Calculated properties

Formula	Space group	Case	Method	Remark	Result
AlCu2InSe4	I-42m, tetragonal	V_{In}	r2SCAN with HSE06 band edges	further charges may be stable	number of singly occupied orbitals in the +1 charge state 0.00; number of singly occupied orbitals in the -2 charge state 1; number of singly occupied orbitals in the -3 charge state 0.00
In3Pt2Ga4	C2/m	on the lattice of Mg3Pt2Ga4	WC	-	electronic DOS in a window of about ±0.2 eV centered on the Fermi energy 0.416 states/eV per atom
B3 BeSe	-	-	diffusion Monte Carlo on cohesion (with LDA's fixed nodes, against r2SCAN+rVV10)	-	cohesive energy correction ΔE_coh from diffusion quantum Monte Carlo -0.26 eV atom⁻¹
Li2Se6UZr2	C2/m, monoclinic	-	r2SCAN	-	formation energy -1.56 eV atom⁻¹
AuLa2Pd3Sn4	P-4m2, tetragonal	-	r2SCAN	-	CIE 1976 lightness 77; CIELAB red-green coordinate a* 0.00; CIELAB b* (+ yellow, − blue) 15; C* 15
Au2BaTe2	I4_1/amd, tetragonal	p-type conduction	r2SCAN + spin-orbit coupling	-	largest ratio of power factor to scattering time at 300 K 7.0 ×10¹⁰ W/(m K² s); largest ratio of power factor to scattering time at 600 K 20 ×10¹⁰ W/(m K² s); largest ratio of power factor to scattering time at 900 K 32 ×10¹⁰ W/(m K² s)
Cs2HgSe4Zr	Fddd, orthorhombic	-	r2SCAN+rVV10	-	principal component of the electric field gradient at the cesium site 3.87 ×10²¹ V/m²; Cs-site field-gradient asymmetry parameter 0.17; magnitude of CQ(Cs) 0.321 MHz; position of the highest-frequency peak in the cesium NQR spectrum 0.069 MHz; principal component of the electric field gradient at the zirconium site -2.08 ×10²¹ V/m²; Zr-site field-gradient asymmetry parameter 0.41
CdCu2S2SnTe2	Fmm2, orthorhombic	H_{i}, in the growth environment that most promotes this defect	r2SCAN+rVV10 with HSE06 band edges	further charges may be stable	energy of defect formation with the Fermi level at the gap centre 1.29 eV
AgAsTe2Y2	I-4m2, tetragonal	-	r2SCAN+SOC	-	me* 1.16 m_0
C3H7CdNO6	Pna2_1, orthorhombic	-	r2SCAN+rVV10 shifted to the HSE06 gap	-	n(0) 1.59; clamped-ion dielectric permittivity ε(∞) 2.53; refractive index n (λ = 589 nm) 1.61; zero-frequency electronic birefringence Δn(0) 0.009; refractive-index anisotropy at 589 nm 0.009; V-number 56
Ga2MnNi9	P4/mmm, tetragonal	-	r2SCAN	-	maximum ρλ over the transport axes 13.4 ×10⁻¹⁶ Ω m²; spin polarisation of the current 47 %
AgBa4Pt	P4/mmm, tetragonal	-	r2SCAN	-	bare intraband plasma frequency ħω_p 2.81 eV; smallest principal Drude plasma energy ħω_p 2.74 eV; lowest plasmon excitation energy 2.43 eV; transparency bandwidth above the plasmon resonance 0.00 eV; quasi-static Q_LSPR (−ε1/ε2) at 633 nm 1.2; solar absorptance of an opaque sample 45 %
Ba2C3CaY2	P6_3/mmc, hexagonal	-	r2SCAN	-	formation energy -0.05 eV atom⁻¹
Mg2NbO3	C2/m	-	r2SCAN	-	formation energy -2.39 eV atom⁻¹
Cs2KAl3F12	R-3m	-	r2SCAN	-	Fröhlich coupling constant α for electrons 5.20; electron-polaron binding energy Eb 200 meV; electron polaron mass 2.2 m_0; Fröhlich α (holes) 28.4; mean LO phonon frequency ωLO 36 meV
F2Fe2OS2Sr2	I4/mmm, tetragonal	-	r2SCAN	-	Sr-projected mean phonon frequency 132 cm^-1; Fe-projected mean phonon frequency 158 cm^-1; O-projected mean phonon frequency 363 cm^-1; S-projected mean phonon frequency 210 cm^-1; F-projected mean phonon frequency 265 cm^-1
La4Co2Zn2BC	I4/mmm	-	r2SCAN	-	lowest zone-center optical phonon frequency (negative if imaginary) -52.19 cm^-1
Sc2SbBi	P63/mmc	-	HSE06	-	calculated bandgap energy 0.00 eV
IrO2	P42/mnm	+3% uniaxial strain along [001]	optB88-vdW	-	electronic DOS in a window of about ±0.2 eV centered on the Fermi energy 0.524 states/eV per atom; E_strained − E_unstrained 14.61 meV per atom; uniaxial stress (tension positive) 14.63 GPa
La2MnIr3	R-3m	-	r2SCAN	-	calculated SOC-corrected band gap 0.00 eV
Zr2Rh2AsP	P-4m2	-	LDA	-	one-third of the trace of the high-frequency dielectric tensor 16.66; long-wavelength index of refraction (isotropic average) 4.082
Fe6GaN2Ni	Fm-3m, cubic	-	r2SCAN + spin-orbit coupling	-	m_orb(Fe) for M ∥ a 0.056 μ_B; m_orb(Ni) for M ∥ a 0.085 μ_B; m_orb(N) for M ∥ a 0.003 μ_B
CdCs2P2Rb2	R-3m, rhombohedral	-	r2SCAN+rVV10	-	nearest-neighbour bond length d(Cd–P) 2.39 Å; nearest-neighbour bond length d(Cs–P) 3.54 Å; nearest-neighbour bond length d(Rb–P) 3.56 Å
AlB2P3	P3m1	at 4 GPa	SOGGA	without LO-TO splitting	ω_max(Γ) 762 cm^-1
CoHfIrSc	F-43m, cubic	biaxially strained by +1% in the (110) plane	vdW-DF	-	electronic DOS in a window of about ±0.2 eV centered on the Fermi energy 0.609 states/eV per atom; avg. Fermi velocity vF 3.677 10⁵ m/s; near-EF spin polarization 8.65 %; largest atomic spin magnetic moment 0.879 μ_B
LiCoTiSe3	P21/m	-	r2SCAN	-	calculated minimum vertical gap between the valence and conduction bands 0.39 eV
NiS2	P2_1/c, monoclinic	-	r2SCAN+rVV10	-	magnetic moment per atom 0.00 μ_B/atom
PrAlO3	R-3c	-	r2SCAN	-	energy separation ΔE to the next valence band 0.05 eV
CsHoSe2	R-3m, rhombohedral	-	PBEsol+SOC	-	largest atomic spin magnetic moment 3.613 μ_B; largest orbital moment magnitude on any atom 3.366 μ_B
Ba2N8Si5	Pmn2_1, orthorhombic	-	r2SCAN	signs depend on the cell's orientation	clamped-ion electro-optic coefficient r23 0.26 pm/V; clamped-ion electro-optic coefficient r13 0.45 pm/V; clamped-ion electro-optic coefficient r33 0.05 pm/V; clamped-ion electro-optic coefficient r42 0.27 pm/V; clamped-ion electro-optic coefficient r51 0.46 pm/V
MgBi2Te4	R-3m	+2.4% shear strain between [0001] and [1-100]	HSE06+D3(BJ)	-	lowest zone-center optical phonon frequency (negative if imaginary) 31.35 cm^-1
O20P4V3W	P2, monoclinic	-	r2SCAN+U+rVV10	-	magnetisation μ0M 0.038 T; P(EF) 100 %